DFT results

Calculations on BaCaSi (space group P4/nmm) with HSE06 + SOC yield a undoped Seebeck coefficient (a, 300 K) of -566 μV/K, a undoped Seebeck coefficient (a, 600 K) of -292 μV/K, a undoped Seebeck coefficient (a, 900 K) of -207 μV/K, a undoped Seebeck coefficient (c, 300 K) of -358 μV/K, a undoped Seebeck coefficient (c, 600 K) of -144 μV/K and a undoped Seebeck coefficient (c, 900 K) of 9 μV/K.

With HSE06 + SOC, we obtain for Ba$_{2}$ZnAsN (space group P2$_{1}$/m, monoclinic) a undoped Seebeck coefficient (best conducting, 900 K) of 515 μV/K, a undoped Seebeck coefficient (second, 900 K) of -401 μV/K and a undoped Seebeck coefficient (third, 900 K) of -396 μV/K.

With r²SCAN + SOC, we obtain for AgIrS$_{2}$ (space group P2$_{1}$/m, monoclinic) (remark: The undoped crystal's own electrons and holes change the coefficient by 10 μV/K or more up to 10¹⁸ per cm³ at 900 K, and the second set's often at heavier doping and lower temperature too. Those values hang on the gap, and on giving electrons and holes the same relaxation time. r2SCAN usually makes a gap too narrow. HSE06 gives these bands a gap of 1.82 eV) a undoped Seebeck coefficient (best conducting, 600 K) of -289 μV/K, a undoped Seebeck coefficient (best conducting, 900 K) of -252 μV/K, a undoped Seebeck coefficient (second, 600 K) of -491 μV/K, a undoped Seebeck coefficient (second, 900 K) of -366 μV/K, a undoped Seebeck coefficient (third, 600 K) of -451 μV/K and a undoped Seebeck coefficient (third, 900 K) of -320 μV/K.

Calculations on PdGeS3 (space group C2/m) with r²SCAN + SOC (remark: The undoped crystal's own electrons and holes change the coefficient by 10 μV/K or more up to 10¹⁸ per cm³ at 900 K, and the second set's often at heavier doping and lower temperature too. Those values hang on the gap, and on giving electrons and holes the same relaxation time. r2SCAN usually makes a gap too narrow) yield a undoped Seebeck coefficient (best conducting, 900 K) of -655 μV/K and a undoped Seebeck coefficient (second, 900 K) of -472 μV/K.

Calculations on Bi$_{2}$Te$_{3}$ (space group R3m, rhombohedral) with r²SCAN + SOC (remark: The undoped crystal's own electrons and holes change the coefficient by 10 μV/K or more up to 10¹⁸ per cm³ at 300 K, up to 10²⁰ at 600 K and up to 10²⁰ at 900 K, and the second set's often at heavier doping and lower temperature too. Those values, of which some even have their sign reversed, hang on the gap, and on giving electrons and holes the same relaxation time. r2SCAN usually makes a gap too narrow. HSE06 gives these bands a gap of 0.25 eV) yield a undoped Seebeck coefficient (a, 300 K) of -192 μV/K, a undoped Seebeck coefficient (a, 600 K) of -118 μV/K, a undoped Seebeck coefficient (a, 900 K) of -85 μV/K, a undoped Seebeck coefficient (c, 300 K) of 338 μV/K, a undoped Seebeck coefficient (c, 600 K) of 307 μV/K and a undoped Seebeck coefficient (c, 900 K) of 227 μV/K.

With HSE06 + SOC, we obtain for MgZn2N2 (space group P-3m1) a undoped Seebeck coefficient (900 K) of -601 μV/K.

Calculations on Cu$_{2}$Te$_{2}$Se$_{5}$ (space group C2/m, monoclinic) with r²SCAN + SOC (remark: The undoped crystal's own electrons and holes change the coefficient by 10 μV/K or more up to 10²¹ per cm³ at 300 K, up to 10²¹ at 600 K and up to 10²¹ at 900 K, and the second set's often at heavier doping and lower temperature too. Those values hang on the overlap, and on giving electrons and holes the same relaxation time. r2SCAN can close a real gap) yield a undoped Seebeck coefficient (300 K) of 19 μV/K, a undoped Seebeck coefficient (600 K) of 15 μV/K and a undoped Seebeck coefficient (900 K) of 12 μV/K.

Calculations on ordered ZnTe$_{0.5}$S$_{0.5}$ (space group Cm, monoclinic) with r²SCAN + SOC yield a undoped Seebeck coefficient (best conducting, 900 K) of 56 μV/K, a undoped Seebeck coefficient (second, 900 K) of -748 μV/K and a undoped Seebeck coefficient (third, 900 K) of -890 μV/K.

With r²SCAN + SOC, we obtain for Ba$_{2}$Cd$_{2}$As$_{3}$ (space group C2/m, monoclinic) (remark: The undoped crystal's own electrons and holes change the coefficient by 10 μV/K or more up to 10¹⁹ per cm³ at 600 K and up to 10¹⁹ at 900 K, and the second set's often at heavier doping and lower temperature too. Those values, of which some even have their sign reversed, hang on the gap, and on giving electrons and holes the same relaxation time. r2SCAN usually makes a gap too narrow. HSE06 gives these bands a gap of 0.65 eV) a undoped Seebeck coefficient (third, 300 K) of -247 μV/K, a undoped Seebeck coefficient (third, 600 K) of -166 μV/K and a undoped Seebeck coefficient (third, 900 K) of -136 μV/K.

Calculations on Bi$_{3}$InSe$_{6}$ (space group R3m, rhombohedral) with r²SCAN + SOC (remark: The undoped crystal's own electrons and holes change the coefficient by 10 μV/K or more up to 10¹⁸ per cm³ at 300 K, up to 10¹⁹ at 600 K and up to 10²⁰ at 900 K, and the second set's often at heavier doping and lower temperature too. Those values, of which some even have their sign reversed, hang on the gap, and on giving electrons and holes the same relaxation time. r2SCAN usually makes a gap too narrow. HSE06 gives these bands a gap of 0.29 eV) yield a undoped Seebeck coefficient (300 K) of -127 μV/K, a undoped Seebeck coefficient (600 K) of -118 μV/K and a undoped Seebeck coefficient (900 K) of -108 μV/K.

With r²SCAN + SOC, we obtain for Cu$_{2}$Al$_{2}$Te$_{3}$Se (space group C2, monoclinic) a undoped Seebeck coefficient (best conducting, 900 K) of -418 μV/K, a undoped Seebeck coefficient (second, 900 K) of -446 μV/K and a undoped Seebeck coefficient (third, 900 K) of -329 μV/K.

Calculations on orthorhombic Cu$_{2}$GeSe$_{3}$ (space group Imm2, orthorhombic) with r²SCAN + SOC (remark: The undoped crystal's own electrons and holes change the coefficient by 10 μV/K or more up to 10²¹ per cm³ at 300 K, up to 10²¹ at 600 K and up to 10²¹ at 900 K, and the second set's often at heavier doping and lower temperature too. Those values, of which some even have their sign reversed, hang on the overlap, and on giving electrons and holes the same relaxation time. r2SCAN can close a real gap) yield a undoped Seebeck coefficient (c, 300 K) of 34 μV/K, a undoped Seebeck coefficient (c, 600 K) of 47 μV/K and a undoped Seebeck coefficient (c, 900 K) of 56 μV/K.

With HSE06 + SOC, we obtain for HgCd$_{2}$S$_{3}$ (space group Cc, monoclinic) a undoped Seebeck coefficient (best conducting, 900 K) of -520 μV/K, a undoped Seebeck coefficient (second, 900 K) of -531 μV/K and a undoped Seebeck coefficient (third, 900 K) of -537 μV/K.

Calculations on Au$_{7}$P$_{10}$I (space group P-31m, trigonal) with HSE06 + SOC yield a undoped Seebeck coefficient (a, 900 K) of -65 μV/K, a undoped Seebeck coefficient (c, 600 K) of -700 μV/K and a undoped Seebeck coefficient (c, 900 K) of -494 μV/K.

Calculations on Cu$_{3}$VTeS$_{3}$ (space group R3m, rhombohedral) with r²SCAN + SOC (remark: The undoped crystal's own electrons and holes change the coefficient by 10 μV/K or more up to 10¹⁸ per cm³ at 900 K, and the second set's often at heavier doping and lower temperature too. Those values hang on the gap, and on giving electrons and holes the same relaxation time. r2SCAN usually makes a gap too narrow. HSE06 gives these bands a gap of 1.56 eV) yield a undoped Seebeck coefficient (600 K) of 488 μV/K and a undoped Seebeck coefficient (900 K) of 393 μV/K.

Calculations on SrIn (space group Fdd2, orthorhombic) with HSE06 + SOC yield a undoped Seebeck coefficient (a, 300 K) of -48 μV/K, a undoped Seebeck coefficient (a, 600 K) of -63 μV/K, a undoped Seebeck coefficient (a, 900 K) of -66 μV/K, a undoped Seebeck coefficient (b, 300 K) of -69 μV/K, a undoped Seebeck coefficient (b, 600 K) of -115 μV/K and a undoped Seebeck coefficient (b, 900 K) of -127 μV/K.

With HSE06 + SOC, we obtain for Ag$_{3}$SnP$_{7}$ (space group P2$_{1}$/m, monoclinic) a undoped Seebeck coefficient (best conducting, 600 K) of 195 μV/K, a undoped Seebeck coefficient (best conducting, 900 K) of 160 μV/K, a undoped Seebeck coefficient (second, 600 K) of -768 μV/K, a undoped Seebeck coefficient (second, 900 K) of -495 μV/K, a undoped Seebeck coefficient (third, 600 K) of -110 μV/K and a undoped Seebeck coefficient (third, 900 K) of -120 μV/K.

Calculations on ordered SnTe$_{0.75}$Se$_{0.25}$ (space group Cmmm, orthorhombic) with r²SCAN + SOC (remark: The undoped crystal's own electrons and holes change the coefficient by 10 μV/K or more up to 10¹⁹ per cm³ at 300 K, up to 10¹⁹ at 600 K and up to 10²⁰ at 900 K, and the second set's often at heavier doping and lower temperature too. Those values, of which some even have their sign reversed, hang on the overlap, and on giving electrons and holes the same relaxation time. r2SCAN can close a real gap. HSE06 gives these bands no gap) yield a undoped Seebeck coefficient (300 K) of -34 μV/K, a undoped Seebeck coefficient (600 K) of 16 μV/K and a undoped Seebeck coefficient (900 K) of 55 μV/K.

Calculations on Ca$_{5}$Ga$_{2}$As$_{6}$ (space group Pbam, orthorhombic) with HSE06 + SOC yield a undoped Seebeck coefficient (a, 600 K) of -495 μV/K, a undoped Seebeck coefficient (a, 900 K) of -332 μV/K, a undoped Seebeck coefficient (b, 600 K) of -506 μV/K, a undoped Seebeck coefficient (b, 900 K) of -384 μV/K and a undoped Seebeck coefficient (c, 900 K) of 42 μV/K.

Calculations on TmMgSn (space group I4/mmm) with HSE06 hybrid DFT yield a undoped Seebeck coefficient (a, 300 K) of 2 μV/K, a undoped Seebeck coefficient (a, 600 K) of 1 μV/K, a undoped Seebeck coefficient (a, 900 K) of 2 μV/K, a undoped Seebeck coefficient (c, 300 K) of -7 μV/K, a undoped Seebeck coefficient (c, 600 K) of -12 μV/K and a undoped Seebeck coefficient (c, 900 K) of -15 μV/K.

Calculations on AuSnAs (space group C2) with r²SCAN + SOC (remark: The undoped crystal's own electrons and holes change the coefficient by 10 μV/K or more up to 10¹⁹ per cm³ at 300 K, up to 10²⁰ at 600 K and up to 10²⁰ at 900 K, and the second set's often at heavier doping and lower temperature too. Those values, of which some even have their sign reversed, hang on the gap, and on giving electrons and holes the same relaxation time. r2SCAN usually makes a gap too narrow. HSE06 gives these bands a gap of 0.14 eV) yield a undoped Seebeck coefficient (300 K) of -62 μV/K, a undoped Seebeck coefficient (600 K) of -46 μV/K and a undoped Seebeck coefficient (900 K) of -32 μV/K.

Calculations on famatinite Cu$_{3}$SbS$_{4}$ with HSE06 + SOC yield a undoped Seebeck coefficient (a, 300 K) of -292 μV/K, a undoped Seebeck coefficient (a, 600 K) of -104 μV/K, a undoped Seebeck coefficient (a, 900 K) of -46 μV/K, a undoped Seebeck coefficient (c, 300 K) of -138 μV/K, a undoped Seebeck coefficient (c, 600 K) of 60 μV/K and a undoped Seebeck coefficient (c, 900 K) of 134 μV/K.

Calculations on Sr$_{2}$Pb (space group Pnma, orthorhombic) with r²SCAN + SOC (remark: The undoped crystal's own electrons and holes change the coefficient by 10 μV/K or more up to 10¹⁹ per cm³ at 600 K and up to 10²⁰ at 900 K, and the second set's often at heavier doping and lower temperature too. Those values, of which some even have their sign reversed, hang on the gap, and on giving electrons and holes the same relaxation time. r2SCAN usually makes a gap too narrow. HSE06 gives these bands a gap of 0.12 eV) yield a undoped Seebeck coefficient (600 K) of -188 μV/K and a undoped Seebeck coefficient (900 K) of -193 μV/K.

With HSE06 + SOC, we obtain for Hg4Te3Se (space group Pmn21) a undoped Seebeck coefficient (a, 300 K) of -58 μV/K, a undoped Seebeck coefficient (a, 600 K) of -63 μV/K, a undoped Seebeck coefficient (a, 900 K) of -61 μV/K, a undoped Seebeck coefficient (b, 300 K) of -68 μV/K, a undoped Seebeck coefficient (b, 600 K) of -70 μV/K and a undoped Seebeck coefficient (b, 900 K) of -66 μV/K.